Formula	Symmetry	Theory	Result
triclinic CaZnSi3O8	P-1, #2	DFT (r2SCAN)	volume of the conventional unit cell (Z = 2) 337.7 Å³
rhombohedral PtCdF6	R-3, #148	PET-OMat-S+D3(BJ) (machine-learned potential)	volume of the conventional unit cell (hexagonal axes) 339.1 Å³; number of formula units Z 3
cooperite (PtS)	-	DFT (LDA)	volume of the conventional unit cell 71.52 Å³; number of formula units Z 2
tetragonal CaPbTi2O6	P4mm, #99	DFT-PBEsol	volume of the conventional unit cell 120.3 Å³; number of formula units Z 1
trigonal YAl2(BO3)2(OH)3	P3, #143	r2SCAN+rVV10	volume of the conventional unit cell (17 atoms) 142.3 Å³; volume per atom 8.370 Å³
orthorhombic TiPdZn2	Imm2, #44	r2SCAN+D3(BJ)	volume of the conventional unit cell 113.5 Å³; number of formula units Z 2
rhombohedral LaAgSeTe	R-3m, #166	DFT (r2SCAN)	volume of the conventional unit cell (hexagonal axes) 714.2 Å³; number of formula units Z 6
alpha-ThSi2-type LaSi2	-	vdW-DF-cx	volume of the conventional unit cell 254.4 Å³; number of formula units Z 4
CsCrBr3	C2/c	DFT-PBE	volume of the conventional unit cell (Z = 4) 692.2 Å³
monoclinic GaYN2	Cm, #8	DFT-PBE	volume of the conventional unit cell 229.4 Å³; number of formula units Z 4
orthorhombic Ce2Ni2Sn	Immm, #71	DFT-PBE	volume of the conventional unit cell (Z = 2) 208.6 Å³
tetragonal BaSrCl4	P4/mmm, #123	PET-MAD-S 1.6 (machine-learned potential)	volume of the conventional unit cell 183.9 Å³; number of formula units Z 1
monoclinic beta-MoO3	-	hybrid DFT (HSE06)	volume of the conventional unit cell 220.3 Å³; number of atoms in the cell 16
orthorhombic Si3ZrO8	Cmmm, #65	SevenNet-l3i5 (machine-learned potential)	volume of the conventional unit cell (24 atoms) 232.3 Å³; volume per atom 9.678 Å³
monoclinic Hf3ZrN2	C2/m, #12	DFT (r2SCAN)	volume of the conventional unit cell 377.5 Å³; number of formula units Z 4
orthorhombic HfSnO4	Cmmm, #65	DFT (r2SCAN)	volume of the conventional unit cell 147.6 Å³; number of atoms in the cell 12; volume per atom 12.30 Å³